compound	symmetry	theory	E$_{ads}$ of CO (HSE06+D4) [eV]
LiMg$_4$RhF$_{12}$(100)	I4$_1$md	the study of adsorption in HSE06+D4 (starting from r2SCAN's structures)	-2.46